Computed values

| Crystal | Symmetry | Method | Result |
|---|---|---|---|
| Zr$_4$BiSbP$_2$ | P-6m2, No. 187 | r2SCAN meta-GGA | E_above_hull 0.0 meV atom⁻¹; E$_{coh}$ 5.50 eV per atom; density of states at the Fermi level 0.25 per eV per atom; bare Sommerfeld coefficient 4.72 mJ/(mol K²); density 7.26 g/cm^3; spin-orbit-corrected formation energy per atom -1.200 eV per atom |
| TiCoAl$_5$ | P4/mmm, No. 123 | r2SCAN meta-GGA | E_above_hull 13 meV atom⁻¹; E$_{coh}$ 4.34 eV per atom; density of states at the Fermi level 0.34 per eV per atom; bare Sommerfeld coefficient 5.60 mJ/(mol K²); density 3.81 g/cm^3 |
| SrAgCl$_4$ | Pmmn, No. 59 | r2SCAN+rVV10 | E_above_hull 46 meV atom⁻¹; E$_{coh}$ 3.43 eV per atom; density of states at the Fermi level 0.12 per eV per atom; bare Sommerfeld coefficient 1.74 mJ/(mol K²); density 3.64 g/cm^3 |
| Nb2SiTe4 | P2/m | r2SCAN+rVV10 | E_above_hull 48 meV atom⁻¹; E$_{coh}$ 4.57 eV per atom; density of states at the Fermi level 0.24 per eV per atom; bare Sommerfeld coefficient 3.99 mJ/(mol K²); density 6.64 g/cm^3; spin-orbit-corrected formation energy per atom -0.512 eV per atom |
| Ca$_3$Cu$_2$Zn$_2$Si$_4$ | Immm, No. 71 | r2SCAN meta-GGA | E_above_hull 42 meV atom⁻¹; E$_{coh}$ 3.68 eV per atom; density of states at the Fermi level 0.36 per eV per atom; bare Sommerfeld coefficient 9.3 mJ/(mol K²); density 3.95 g/cm^3 |
| ZrCu$_4$Al$_8$ | I4/mmm, No. 139 | r2SCAN meta-GGA | E_above_hull 35 meV atom⁻¹; E$_{coh}$ 4.14 eV per atom; density of states at the Fermi level 0.27 per eV per atom; bare Sommerfeld coefficient 8.2 mJ/(mol K²); density 4.96 g/cm^3 |
| Nd$_2$BC | C2/m, No. 12 | r2SCAN+rVV10 | E_above_hull 0.0 meV atom⁻¹; density of states at the Fermi level 0.54 per eV per atom; bare Sommerfeld coefficient 5.08 mJ/(mol K²); density 5.96 g/cm^3 |
| MnCu$_{14}$Ge | Amm2, No. 38 | r2SCAN meta-GGA | E_above_hull 29 meV atom⁻¹; E$_{coh}$ 3.85 eV per atom; density of states at the Fermi level 0.32 per eV per atom; bare Sommerfeld coefficient 12.2 mJ/(mol K²); density 8.90 g/cm^3 |
| PtPb$_3$Bi | P4$_2$/mnm, No. 136 | r2SCAN+rVV10 | E_above_hull 4 meV atom⁻¹; E$_{coh}$ 3.75 eV per atom; density of states at the Fermi level 0.39 per eV per atom; bare Sommerfeld coefficient 4.55 mJ/(mol K²); density 12.6 g/cm^3; spin-orbit-corrected formation energy per atom -0.107 eV per atom |
| ZrTa$_2$Si | Cmcm, No. 63 | r2SCAN meta-GGA | E_above_hull 74 meV atom⁻¹; E$_{coh}$ 7.08 eV per atom; density of states at the Fermi level 0.55 per eV per atom; bare Sommerfeld coefficient 5.20 mJ/(mol K²); density 11.01 g/cm^3; spin-orbit-corrected formation energy per atom -0.519 eV per atom |
| La6Ir2In | C2/m | r2SCAN meta-GGA | E_above_hull 77 meV atom⁻¹; E$_{coh}$ 5.03 eV per atom; density of states at the Fermi level 0.72 per eV per atom; bare Sommerfeld coefficient 15.30 mJ/(mol K²); density 8.21 g/cm^3; spin-orbit-corrected formation energy per atom -0.546 eV per atom |
| Zr$_2$MnOs$_3$ | R-3m, No. 166 | r2SCAN meta-GGA | E_above_hull 24 meV atom⁻¹; E$_{coh}$ 6.93 eV per atom; density of states at the Fermi level 0.68 per eV per atom; bare Sommerfeld coefficient 9.60 mJ/(mol K²); density 13.57 g/cm^3; spin-orbit-corrected formation energy per atom -0.452 eV per atom |